Simulation summary

tetragonal MnRuO4 (space group I41md, #109) by r²SCAN+U -> unit-cell volume 239.3 Å³, number of formula units Z 4
tetragonal BaPtIn5 (space group P4/mmm, #123) by GGA-PBEsol -> unit cell volume 178.1 Å³, number of atoms in the cell 7
orthorhombic CdZnS2 (space group Pmc21, #26) by PET-OMat-S (machine-learned potential) -> unit-cell volume 184.2 Å³, number of atoms in the cell 8, volume per atom 23.03 Å³
orthorhombic TaW4Nb3 (space group Cmmm, #65) by revTPSS -> cell volume (16 atoms) 264.9 Å³
beta-BiI by LDA -> cell volume V 587.5 Å³, number of formula units Z 8
monoclinic Cu2GeS2Te (space group Cm, #8) by PBE0-1/3+SOC -> cell volume V 254.3 Å³, number of formula units Z 2
Ag2CuPSe4 (space group I-4) by GGA-PBEsol -> unit cell volume 361.8 Å³, number of formula units Z 2
rhombohedral Li6ZnV3O3H6F23 (space group R3, #146) by HSE -> unit cell volume (hexagonal axes, 126 atoms) 1974 Å³, volume per atom 15.67 Å³
orthorhombic Au2Ag6P (space group Immm, #71) by HSE -> cell volume V 312.9 Å³, number of atoms in the cell 18
orthorhombic Sn2SiGeTe8 (space group Pmmm, #47) by r²SCAN -> unit-cell volume (12 atoms) 393.0 Å³
Fe2CoAl (space group P4/mmm) by GGA-PBEsol -> unit-cell volume 45.31 Å³, number of formula units Z 1, volume per atom 11.33 Å³
orthorhombic CsAcCdTe3 (space group Cmcm, #63) by GGA-PBE -> cell volume (24 atoms) 1055 Å³